First-principles data

We ran r²SCAN+rVV10 on orthorhombic Ba₂CuAsP in Cmc2₁ and found that its interband contribution to ε_2 at 3 eV is 6.2 and its interband contribution to ε_2 at 5 eV is 6.9. When Ti3SnB in P63/mmc is calculated with r2SCAN, the interband contribution to ε_2 at 0.5 eV is 43, the interband contribution to ε_2 at 0.75 eV is 43, the interband contribution to ε_2 at 1 eV is 36, the interband contribution to ε_2 at 1.25 eV is 30, the interband contribution to ε_2 at 1.5 eV is 24 and the interband contribution to ε_2 at 2 eV is 14. We ran r2SCAN on NiAs-type nickel monotelluride and found that its interband contribution to ε_2 at 0.5 eV is 90, its interband contribution to ε_2 at 0.75 eV is 72, its interband contribution to ε_2 at 1 eV is 43, its interband contribution to ε_2 at 1.25 eV is 27, its interband contribution to ε_2 at 1.5 eV is 21 and its interband contribution to ε_2 at 2 eV is 11. When Fe2AlSi in Fm-3m is calculated with r2SCAN, the interband contribution to ε_2 at 0.5 eV is 6.7, the interband contribution to ε_2 at 0.75 eV is 3.9, the interband contribution to ε_2 at 1 eV is 3.4, the interband contribution to ε_2 at 1.25 eV is 5.1, the interband contribution to ε_2 at 1.5 eV is 8.8 and the interband contribution to ε_2 at 2 eV is 17. When orthorhombic RhCu₅Zn₆ in Cmmm is calculated with r2SCAN, the interband contribution to ε_2 at 0.5 eV is 127, the interband contribution to ε_2 at 0.75 eV is 66, the interband contribution to ε_2 at 1 eV is 43, the interband contribution to ε_2 at 1.25 eV is 22, the interband contribution to ε_2 at 1.5 eV is 13 and the interband contribution to ε_2 at 2 eV is 8.8. When tetragonal LaRu₂SiP in I4mm is calculated with r2SCAN, the interband contribution to ε_2 at 0.5 eV is 18, the interband contribution to ε_2 at 0.75 eV is 23, the interband contribution to ε_2 at 1 eV is 21, the interband contribution to ε_2 at 1.25 eV is 13, the interband contribution to ε_2 at 1.5 eV is 13 and the interband contribution to ε_2 at 2 eV is 13. We ran r2SCAN on tetragonal Ca₂Ag₃AuAl₄ in P-4m2 and found that its interband contribution to ε_2 at 0.5 eV is 111, its interband contribution to ε_2 at 0.75 eV is 49, its interband contribution to ε_2 at 1 eV is 26, its interband contribution to ε_2 at 1.25 eV is 19, its interband contribution to ε_2 at 1.5 eV is 14 and its interband contribution to ε_2 at 2 eV is 14. When hexagonal NdMg₂Cu₉ in P6₃/mmc is calculated with r2SCAN, the interband contribution to ε_2 at 0.5 eV is 177, the interband contribution to ε_2 at 0.75 eV is 85, the interband contribution to ε_2 at 1 eV is 47, the interband contribution to ε_2 at 1.25 eV is 28, the interband contribution to ε_2 at 1.5 eV is 16 and the interband contribution to ε_2 at 2 eV is 8.7. When orthorhombic V₂CuZn in Pmma is calculated with r2SCAN, the interband contribution to ε_2 at 3 eV is 20 and the interband contribution to ε_2 at 5 eV is 7.4. We ran r2SCAN on monoclinic Ta₆Nb₂Au in C2/m and found that its interband contribution to ε_2 at 3 eV is 15 and its interband contribution to ε_2 at 5 eV is 15. We ran r2SCAN on FeCoP2 in P21/m and found that its interband contribution to ε_2 at 3 eV is 11 and its interband contribution to ε_2 at 5 eV is 14. When tetragonal ordered Mg₀.₅Zn₂.₅Ga₄ in I-4 is calculated with r2SCAN, the interband contribution to ε_2 at 3 eV is 15 and the interband contribution to ε_2 at 5 eV is 2.8. We ran r2SCAN on LaPtAl2Ge in I4mm and found that its interband contribution to ε_2 at 0.5 eV is 24, its interband contribution to ε_2 at 0.75 eV is 33, its interband contribution to ε_2 at 1 eV is 30, its interband contribution to ε_2 at 1.25 eV is 28, its interband contribution to ε_2 at 1.5 eV is 22 and its interband contribution to ε_2 at 2 eV is 23. We ran r2SCAN on hexagonal Hf₄SiC₂As in P-6m2 and found that its interband contribution to ε_2 at 3 eV is 12 and its interband contribution to ε_2 at 5 eV is 8.6. We ran r2SCAN on orthorhombic Nb₅Ru₆Au in Immm and found that its interband contribution to ε_2 at 3 eV is 32 and its interband contribution to ε_2 at 5 eV is 13. When ZrRhPd2 in P4/mmm is calculated with r2SCAN, the interband contribution to ε_2 at 0.5 eV is 17, the interband contribution to ε_2 at 0.75 eV is 20, the interband contribution to ε_2 at 1 eV is 17, the interband contribution to ε_2 at 1.25 eV is 12, the interband contribution to ε_2 at 1.5 eV is 14 and the interband contribution to ε_2 at 2 eV is 33. We ran r2SCAN on tetragonal CaPd₄Ag₈ in I4/mmm and found that its interband contribution to ε_2 at 3 eV is 8.5 and its interband contribution to ε_2 at 5 eV is 3.6. When hexagonal PrZnGa in P6₃/mmc is calculated with r2SCAN, the interband contribution to ε_2 at 0.5 eV is 103, the interband contribution to ε_2 at 0.75 eV is 30, the interband contribution to ε_2 at 1 eV is 23, the interband contribution to ε_2 at 1.25 eV is 24, the interband contribution to ε_2 at 1.5 eV is 19 and the interband contribution to ε_2 at 2 eV is 13. We ran r2SCAN on Ca2PdCu3As4 in P-4m2 and found that its interband contribution to ε_2 at 0.5 eV is 65, its interband contribution to ε_2 at 0.75 eV is 48, its interband contribution to ε_2 at 1 eV is 32, its interband contribution to ε_2 at 1.25 eV is 16, its interband contribution to ε_2 at 1.5 eV is 6.8 and its interband contribution to ε_2 at 2 eV is 5.0. We ran r2SCAN on tetragonal Sr₂IrPdN in P4/mmm and found that its interband contribution to ε_2 at 3 eV is 7.2 and its interband contribution to ε_2 at 5 eV is 3.3. When tetragonal LaRu₂GeP in I4mm is calculated with r2SCAN, the interband contribution to ε_2 at 3 eV is 12 and the interband contribution to ε_2 at 5 eV is 10. We ran r2SCAN on hexagonal HfNi₅ in P6/mmm and found that its interband contribution to ε_2 at 3 eV is 13 and its interband contribution to ε_2 at 5 eV is 7.3. We ran r2SCAN on orthorhombic Mg₂AgGa₃ in Fmmm and found that its interband contribution to ε_2 at 0.5 eV is 71, its interband contribution to ε_2 at 0.75 eV is 38, its interband contribution to ε_2 at 1 eV is 26, its interband contribution to ε_2 at 1.25 eV is 21, its interband contribution to ε_2 at 1.5 eV is 24 and its interband contribution to ε_2 at 2 eV is 35. When tetragonal MgRhGe in P4/nmm is calculated with r2SCAN, the interband contribution to ε_2 at 0.5 eV is 25, the interband contribution to ε_2 at 0.75 eV is 14, the interband contribution to ε_2 at 1 eV is 17, the interband contribution to ε_2 at 1.25 eV is 18, the interband contribution to ε_2 at 1.5 eV is 18 and the interband contribution to ε_2 at 2 eV is 17. We ran r2SCAN on hexagonal RbAu₅ in P6/mmm and found that its interband contribution to ε_2 at 0.5 eV is 73, its interband contribution to ε_2 at 0.75 eV is 18, its interband contribution to ε_2 at 1 eV is 8.6, its interband contribution to ε_2 at 1.25 eV is 6.4, its interband contribution to ε_2 at 1.5 eV is 7.2 and its interband contribution to ε_2 at 2 eV is 7.5. When monoclinic Sc₃Pd₂Ga₄ in C2/m is calculated with r2SCAN, the interband contribution to ε_2 at 0.5 eV is 43, the interband contribution to ε_2 at 0.75 eV is 43, the interband contribution to ε_2 at 1 eV is 49, the interband contribution to ε_2 at 1.25 eV is 28, the interband contribution to ε_2 at 1.5 eV is 23 and the interband contribution to ε_2 at 2 eV is 16. We ran r²SCAN+rVV10 on monoclinic GeSe₂F₅ in C2/m and found that its interband contribution to ε_2 at 0.5 eV is 0.00, its interband contribution to ε_2 at 0.75 eV is 0.00, its interband contribution to ε_2 at 1 eV is 0.00, its interband contribution to ε_2 at 1.25 eV is 0.00, its interband contribution to ε_2 at 1.5 eV is 0.00 and its interband contribution to ε_2 at 2 eV is 0.54. We ran r2SCAN on tetragonal Y₂Ni₃PtAs₄ in P-4m2 and found that its interband contribution to ε_2 at 3 eV is 11 and its interband contribution to ε_2 at 5 eV is 9.0. We ran r²SCAN+rVV10 on monoclinic La₆P₃SeS₂ in C2/m and found that its interband contribution to ε_2 at 0.5 eV is 3.8, its interband contribution to ε_2 at 0.75 eV is 1.6, its interband contribution to ε_2 at 1 eV is 0.73, its interband contribution to ε_2 at 1.25 eV is 0.36, its interband contribution to ε_2 at 1.5 eV is 0.26 and its interband contribution to ε_2 at 2 eV is 0.62. When orthorhombic NiCuIn₃ in Imma is calculated with r2SCAN, the interband contribution to ε_2 at 0.5 eV is 78, the interband contribution to ε_2 at 0.75 eV is 44, the interband contribution to ε_2 at 1 eV is 37, the interband contribution to ε_2 at 1.25 eV is 36, the interband contribution to ε_2 at 1.5 eV is 30 and the interband contribution to ε_2 at 2 eV is 20. When orthorhombic Ta₂PtS₅ in Cmcm is calculated with r²SCAN+rVV10, the interband contribution to ε_2 at 0.5 eV is 3.1, the interband contribution to ε_2 at 0.75 eV is 1.6, the interband contribution to ε_2 at 1 eV is 3.2, the interband contribution to ε_2 at 1.25 eV is 7.7, the interband contribution to ε_2 at 1.5 eV is 9.9 and the interband contribution to ε_2 at 2 eV is 6.4. We ran r2SCAN on monoclinic Ca₃Ag₂Al₄ in C2/m and found that its interband contribution to ε_2 at 0.5 eV is 47, its interband contribution to ε_2 at 0.75 eV is 30, its interband contribution to ε_2 at 1 eV is 23, its interband contribution to ε_2 at 1.25 eV is 28, its interband contribution to ε_2 at 1.5 eV is 40 and its interband contribution to ε_2 at 2 eV is 19.